compound & symmetry & method & result \\
\hline
monoclinic Sr₆Co₂C₆P₅N & Pm & r2SCAN & unit-cell volume 436.3 Å³; number of atoms in the cell 20; volume per atom 21.82 Å³ \\
CsK3Au2Sb2 & Pm & r2SCAN+D4 & volume of the unit cell 285.1 Å³; number of formula units Z 1 \\
RbCaI3 & Pnma & r2SCAN+rVV10 & unit cell volume (20 atoms) 816.2 Å³ \\
CsCl-type SiRu & - & LDA & unit cell volume 24.36 Å³; number of atoms in the cell 2 \\